Simulation summary

crystal, symmetry, method, calculated bandgap [eV]
tetragonal Au4SiSe4, "I-42m, no. 121", r²SCAN+rVV10, 0.60